First-principles data

Calculations on TlBiF6 (space group R-3) with r²SCAN+rVV10 yield a unit cell volume (hexagonal axes) of 377.5 Å³ and a number of formula units Z of 3. Calculations on Li6Pd2O7 (space group P-1) with r²SCAN yield a unit cell volume of 141.3 Å³ and a number of formula units Z of 1. With WC, we obtain for rhombohedral ZnCdS$_{2}$ (space group R3m) a unit cell volume (hexagonal axes) of 266.3 Å³ and a number of atoms in the cell of 12. With HSE06, we obtain for hexagonal CaBaOS (space group P6$_{3}$mc) a unit cell volume of 207.2 Å³ and a number of atoms in the cell of 8.